First-principles data

crystal  symmetry  method  remark  result
triclinic InPOTeSe₂  P1, no. 1  r2SCAN+D3(BJ)-ATM  -  volume of the unit cell (Z = 1) 160.6 Å³
cubic rubidium germanium triiodide (RbGeI₃)  Pm-3m, no. 221  LDA  -  volume of the unit cell 191.2 Å³; number of atoms in the cell 5
orthorhombic Ra₃Am₂O₅Te  Pmmm, no. 47  r²SCAN  -  volume of the unit cell 257.1 Å³; number of formula units Z 1; volume per atom 23.37 Å³
orthorhombic Cs₂Se₃  Cmc2₁, no. 36  r2SCAN+rVV10  -  volume of the unit cell 740.6 Å³; number of atoms in the cell 20; volume per atom 37.03 Å³
rhombohedral Fe₂Co₄InGe  R-3m, no. 166  SevenNet-0 (machine-learned potential)  -  volume of the unit cell (hexagonal axes) 299.4 Å³; number of formula units Z 3
trigonal Hf₃NbS₈  P-3m1, no. 164  r2SCAN+rVV10  -  volume of the unit cell 258.7 Å³; number of formula units Z 1
hexagonal KYAg₁₀  P6/mmm, no. 191  PBEsol  -  volume of the unit cell (Z = 1) 242.4 Å³; volume per atom 20.20 Å³
cubic TaFe  Pm-3m, no. 221  PBEsol  -  volume of the unit cell 27.74 Å³; number of atoms in the cell 2; volume per atom 13.87 Å³
Cs4Cu4Tl4BiSb3  R3m  PBEsol  -  volume of the unit cell (hexagonal axes) 1556 Å³; number of formula units Z 3
cubic perovskite monostrontium ruthenate  -  r²SCAN  doubtful  volume of the unit cell 61.48 Å³; number of atoms in the cell 5
tetragonal Nb₅Mo₄Ru  P4/mmm, no. 123  PBEsol  -  volume of the unit cell (10 atoms) 161.6 Å³
hexagonal Pt₆SiGe₂  P-6, no. 174  PET-OMat-S (machine-learned potential)  -  volume of the unit cell 140.3 Å³; number of atoms in the cell 9
orthorhombic AuPd₃In₂  Amm2, no. 38  PBEsol  -  volume of the unit cell 199.5 Å³; number of formula units Z 2; volume per atom 16.62 Å³
orthorhombic TaVPt₆  Cmmm, no. 65  PBEsol  -  volume of the unit cell (Z = 2) 238.8 Å³
monoclinic Hf₃Zr₂SSe₉  Cm, no. 8  HSE06+D3  -  volume of the unit cell 763.0 Å³; number of formula units Z 2
rhombohedral ordered Ta₀.₅Nb₀.₅C  R-3m, no. 166  PBE  -  volume of the unit cell (hexagonal axes) 133.8 Å³; number of atoms in the cell 12; volume per atom 11.15 Å³
rhombohedral Sc₂GeCl₂  R-3m, no. 166  r2SCAN+D3(BJ)  -  volume of the unit cell (hexagonal axes) 333.8 Å³; number of formula units Z 3
trigonal tin monophosphide (SnP)  P-3m1, no. 164  PBEsol+D3(BJ)  -  volume of the unit cell (4 atoms) 92.17 Å³; volume per atom 23.04 Å³
cubic Cu₃Li  Pm-3m, no. 221  r2SCAN-L  -  volume of the unit cell (Z = 1) 47.31 Å³
orthorhombic Sn(CN₂)₂  Pbcn, no. 60  r²SCAN  -  volume of the unit cell (28 atoms) 418.0 Å³
WRu  P-6m2  vdW-DF-C09  -  volume of the unit cell 29.30 Å³; number of atoms in the cell 2
Ni2AuPb  P4/mmm  SevenNet-0 (machine-learned potential)  -  volume of the unit cell 63.59 Å³; number of atoms in the cell 4
tetragonal MgCd₃Te₄  I-42m, no. 121  r2SCAN+rVV10+SOC  -  volume of the unit cell 548.5 Å³; number of formula units Z 2; volume per atom 34.28 Å³
orthorhombic tellurium(IV) oxide (TeO₂)  Ima2, no. 46  r2SCAN+D3(BJ)  -  volume of the unit cell (24 atoms) 390.5 Å³; volume per atom 16.27 Å³
orthorhombic lithium metazirconate (Li₂ZrO₃)  Cmmm, no. 65  rigid-ion Morse (force field)  -  volume of the unit cell 131.6 Å³; number of formula units Z 2; volume per atom 10.97 Å³
tetragonal ordered In₀.₇₅Ga₀.₂₅P  I-42m, no. 121  r²SCAN  -  volume of the unit cell (16 atoms) 320.7 Å³
Ga2S2Se  I41md  r²SCAN  -  volume of the unit cell 499.2 Å³; number of formula units Z 4; volume per atom 24.96 Å³
orthorhombic Ge₂Se₃  Cmc2₁, no. 36  r2SCAN+rVV10  -  volume of the unit cell 580.6 Å³; number of atoms in the cell 20; volume per atom 29.03 Å³
orthorhombic MgNi₂P  Pnma, no. 62  r²SCAN  -  volume of the unit cell 200.8 Å³; number of atoms in the cell 16
monoclinic yttrium orthoniobate (YNbO₄)  P2₁/c, no. 14  PBE  -  volume of the unit cell 160.1 Å³; number of atoms in the cell 12
orthorhombic InGa₃PAs₃  Pmm2, no. 25  HSE06  -  volume of the unit cell (8 atoms) 188.6 Å³
monoclinic Mg₅CdO₆  Cm, no. 8  MACE-MPA-0 (machine-learned potential)  -  volume of the unit cell (Z = 2) 289.2 Å³